First-principles data

r²SCAN run on SrIrIn₃ [P2₁/m], recoil-free γ-ray resonance absorption by iridium-193 finished: Ir isomer shift relative to Ir metal = -0.04 mm/s
HSE06 run on (001) Mg₂Sn₂As₃P surface [C2], terminated by a half layer of As over Mg, from the bulk band edges finished: surface IP = 4.99 eV
r²SCAN run on Ba₄PdCu₃ [Pmm2] finished: 5d-projected local density of states at the Fermi level per eV per barium atom = 0.94, 4d-projected local density of states at the Fermi level per eV per palladium atom = 0.14, 3d-projected local density of states at the Fermi level per eV per copper atom = 0.065
r²SCAN run on CuTaSe₃ [Pnma] finished: mean Bader effective charge QB of Cu = 0.37 e, mean Bader effective charge QB of Ta = 1.85 e, mean Bader effective charge QB of Se = -0.74 e
HSE06 + spin-orbit coupling run on kesterite-type Cu₂MgSnSe₄ finished: a-axis Seebeck coefficient αa (undoped, T = 600 K) = -548 uV/K, a-axis Seebeck coefficient αa (undoped, T = 900 K) = -355 uV/K, intrinsic Scc(600 K) = -503 uV/K, intrinsic Scc(900 K) = -291 uV/K
r2SCAN+rVV10 run on (110) La₂Pd₂Bi surface [P4/mbm], terminated by Pd over La₂Pd₂ finished: workfunction = 3.85 eV
HSE06 run on CaFeOSe [Pnma], temperature: 300 finished: four-phonon scattering rate normalized to the total rate for heat-carrying phonons at 300 K (BTE at the HSE06 level) = 8.0 %, phonon mean free path at 50% cumulative lattice thermal conductivity at 300 K (BTE, HSE06) = 55.7 nm
r2SCAN+rVV10 shifted to the HSE06 gap run on MgPTe3 [R-3] finished: RI at 589 nm (polarization ⊥ c) = 3.89, refractive index at 589 nm for light polarized along c = 3.39